{"formula": "Au5Sb3", "sg": "P4/mmm", "xc": "r²SCAN", "optical absorption per unit volume of a small spherical particle in water between 400 and 700 nm [μm²/μm³]": 11, "optical absorption per unit volume of a small spherical particle in water between 700 and 1350 nm [μm²/μm³]": 1.9}
{"formula": "Ba5LaIn6", "sg": "Immm", "xc": "r²SCAN", "optical absorption per unit volume of a small spherical particle in water between 400 and 700 nm [μm²/μm³]": 28, "optical absorption per unit volume of a small spherical particle in water between 700 and 1350 nm [μm²/μm³]": 6.1}
{"formula": "ordered CaMg₁.₅Cd₀.₅", "sg": "P6₃/mmc", "xc": "r²SCAN", "optical absorption per unit volume of a small spherical particle in water between 400 and 700 nm [μm²/μm³]": 27, "optical absorption per unit volume of a small spherical particle in water between 700 and 1350 nm [μm²/μm³]": 3.2}
{"formula": "CuAl", "sg": "P21/m", "xc": "r²SCAN", "optical absorption per unit volume of a small spherical particle in water between 400 and 700 nm [μm²/μm³]": 9.0, "optical absorption per unit volume of a small spherical particle in water between 700 and 1350 nm [μm²/μm³]": 4.0}
{"formula": "CuIr₂Y₄", "sg": "R3̄m", "xc": "r²SCAN", "optical absorption per unit volume of a small spherical particle in water between 400 and 700 nm [μm²/μm³]": 21, "optical absorption per unit volume of a small spherical particle in water between 700 and 1350 nm [μm²/μm³]": 7.7}
{"formula": "NiPtSr₂", "sg": "Amm2", "xc": "r²SCAN", "optical absorption per unit volume of a small spherical particle in water between 400 and 700 nm [μm²/μm³]": 19, "optical absorption per unit volume of a small spherical particle in water between 700 and 1350 nm [μm²/μm³]": 8.4}
{"formula": "Au₄Ga₃La₂Zn", "sg": "P4̄m2", "xc": "r²SCAN", "optical absorption per unit volume of a small spherical particle in water between 400 and 700 nm [μm²/μm³]": 24, "optical absorption per unit volume of a small spherical particle in water between 700 and 1350 nm [μm²/μm³]": 5.5}
{"formula": "Ti3AuAl2", "sg": "P4/mmm", "xc": "r²SCAN", "optical absorption per unit volume of a small spherical particle in water between 400 and 700 nm [μm²/μm³]": 16, "optical absorption per unit volume of a small spherical particle in water between 700 and 1350 nm [μm²/μm³]": 5.7}
{"formula": "InY₂", "sg": "P6₃/mmc", "xc": "r²SCAN", "optical absorption per unit volume of a small spherical particle in water between 400 and 700 nm [μm²/μm³]": 18, "optical absorption per unit volume of a small spherical particle in water between 700 and 1350 nm [μm²/μm³]": 5.6}
{"formula": "BrMnO₃Sr₂", "sg": "P4/nmm", "xc": "r2SCAN+U+rVV10", "optical absorption per unit volume of a small spherical particle in water between 400 and 700 nm [μm²/μm³]": 3.6, "optical absorption per unit volume of a small spherical particle in water between 700 and 1350 nm [μm²/μm³]": 5.0}
{"formula": "InRhSn", "sg": "I4/mmm", "xc": "r²SCAN", "optical absorption per unit volume of a small spherical particle in water between 400 and 700 nm [μm²/μm³]": 18, "optical absorption per unit volume of a small spherical particle in water between 700 and 1350 nm [μm²/μm³]": 7.3}
{"formula": "Mg5Sn2Si2", "sg": "Cmce", "xc": "r²SCAN", "optical absorption per unit volume of a small spherical particle in water between 400 and 700 nm [μm²/μm³]": 9.7, "optical absorption per unit volume of a small spherical particle in water between 700 and 1350 nm [μm²/μm³]": 3.6}